Formula & Space group & Theory & Result \\
\hline
trigonal cesium sulfate & P-3m1, No. 164 & DFT (PBE) & conventional cell volume (Z = 2) 315.3 Å³; volume per atom 22.52 Å³ \\
monoclinic Ga$_{2}$In$_{4}$P$_{5}$As & Pm, No. 6 & DFT (PBE) & unit cell volume 299.4 Å³; number of atoms in the cell 12 \\